Simulation summary

Formula, Symmetry, Method, Resistivity times mean free path along worst axis [×10⁻¹⁶ Ω m²]
TiMo2, Fmmm, r2SCAN meta-GGA, 7.62